Calculated properties

1. F6GaNaPb [P312, trigonal]: DFT (r2SCAN) electrons per atom (filled shells, Pb 6s) 1.9, band centre from the valence band top (filled shells, Pb 6s) -4.17 eV, electrons per atom (filled shells, Pb 6p) 0.6, band centre from the valence band top (filled shells, Pb 6p) -3.22 eV, electrons per atom (filled shells, Ga 4s) 0.4, band centre from the valence band top (filled shells, Ga 4s) -5.84 eV
2. double perovskite MnNiO6Tb2: r2SCAN+U nearest neighbours (Mn–O) 1.90 Å, nearest neighbours (Ni–O) 2.02 Å, nearest neighbours (Tb–O) 2.25 Å
3. NaUBrCl4 [C2/m]: r2SCAN+U mean Bader charge (Na) 0.90 e, mean Bader charge (U) 2.40 e, mean Bader charge (Br) -0.60 e, mean Bader charge (Cl) -0.67 e
4. AgO6RuV [C2/c, monoclinic]: DFT (r2SCAN) nearest neighbours (V–O) 1.84 Å, nearest neighbours (Ru–O) 1.91 Å, nearest neighbours (Ag–O) 2.17 Å
5. Gd2MoO3(SeO3)3 [P-1], at 600 K: DFT (r2SCAN) median free path (heat carriers) 20 nm, median speed (heat carriers) 2.6 km/s, median lifetime (heat carriers) 6.7 ps
6. delafossite AgO2Rh [R-3m, rhombohedral], neutral Ag-site vacancy (V_Ag), μ_Ag at the Ag-rich limit: DFT (r2SCAN) unrelaxed formation energy 0.95 eV, change of net moment 1 μB
7. InIrRhTi [I-4m2, tetragonal], biaxially strained by -1% in the (001) plane: hybrid DFT (HSE06) (remark: without LO-TO splitting) highest zone-center phonon frequency 256 cm-1
8. CaH6IrLi [F-43m, cubic]: hybrid DFT (HSE06) calculated band gap 4.77 eV
9. GeLi2O3 [Cmc2_1, orthorhombic]: vdW-DF3-opt2 bulk modulus 73 GPa
10. Ni3S2Tl2 [R-3m, rhombohedral]: DFT (r2SCAN) band centre from the Fermi level (filled shells, S 3p) -4.31 eV
11. amorphous Hf90Al5La5 oxynitride with 50% N: r2SCAN+rVV10 (remark: a learned potential made the glass) mean Born charge (Al) 2.96 e, mean Born charge (Hf) 4.81 e, mean Born charge (La) 4.39 e, mean Born charge (N) -3.30 e, mean Born charge (O) -2.73 e
12. Hf2IrSi2 [Immm, orthorhombic]: DFT (r2SCAN) resistivity times mean free path along worst axis 22.7 ×10⁻¹⁶ Ω m²
13. FrHPo [Amm2, orthorhombic]: r2SCAN+rVV10 reflectance (450 nm) 34 %, reflectance (550 nm) 39 %, reflectance (633 nm) 41 %, reflectance (650 nm) 41 %
14. LuMoN3 [Cmcm, orthorhombic], with the lattice vectors of BiMoN3: DFT (r2SCAN) lowest optical phonon at the zone centre (negative if imaginary) 55.33 cm⁻¹
15. CaF6Ge [R-3, rhombohedral]: DFT (r2SCAN) elastic constant (C15) 10.7 GPa
16. Ge2MnO8Pa [I-4m2, tetragonal]: r2SCAN+U nearest neighbours (Ge–O) 1.73 Å, nearest neighbours (Mn–O) 2.08 Å, nearest neighbours (Pa–O) 2.13 Å
17. BiNb6Sb [Fmmm, orthorhombic], (5 1 1) facet: DFT (r2SCAN) work function 4.04 eV
18. AtBiS [P2_1/m, monoclinic]: r2SCAN shifted to the HSE06 gap with spin–orbit coupling calculated onset above band gap 0.32 eV, onset of direct absorption at 10 per μm 1.19 eV, direct absorption at 589 nm 22 per μm, efficiency of an ideal solar cell 0.5 μm thick by direct absorption 11.1 %
19. Ba2MoO6Sr [I4/m, tetragonal]: DFT (r2SCAN) (remark: has imaginary modes) electronic permittivity 4.37, ionic permittivity 26.4, refractive index 2.09, birefringence 0.019, reflectance below the gap 0.124, electronic polarisability 19.9 Å³ per formula unit
20. Cs2Se6Sm2U [C2/m, monoclinic]: r2SCAN+rVV10 (remark: 4f levels left out) energy above hull 1 meV/atom, density 5.43 g/cm³, net moment without 4f moments 0.00 μB per formula unit, formation energy with spin-orbit coupling -1.888 eV/atom
21. alpha-Cl2Mg, for T = 600 K: r2SCAN+rVV10 frequency below which heat is carried (50%) 84 cm-1, frequency below which heat is carried (90%) 174 cm-1
22. Cr2O6Re [P4_2/mnm, tetragonal], (0 0 1) facet, 9.0 Å thick film: DFT (r2SCAN) net magnetic moment 0.78 μB/atom
23. Na3ScF7 [Cm]: DFT (r2SCAN) net magnetic moment 0.09 μB/atom
24. ZrFe6Ge6 [Immm]: DFT (r2SCAN) calculated band gap 0.00 eV